Simulation summary

| formula | space group | case | theory | result |
|---|---|---|---|---|
| InSe | R3m | sheet, 2 layers | PET-MAD-S 1.6+D3(BJ) (machine-learned potential) | cleaving energy 0.3 J/m^2 |
| RbKSi2H6 | No. 166 | - | PBE | magnetic moment 0.0 μ_B/atom |
| Ba2HfO4 | No. 139 | - | r2SCAN+rVV10 | magnetic moment 0.0 μ_B/atom |
| 10^16.75 cm⁻³ As-doped ZnTe from growth at 750 °C and anion share 0.35 | - | - | VASP (PBEsol with hybrid band edges) | log10 of the free hole concentration p in cm⁻³ 16.75; acceptor level measured from the valence-band edge 0.0495 eV; log10 of the compensating charge density in e/cm³ 12.86; chemical-potential supersaturation -0.858 eV |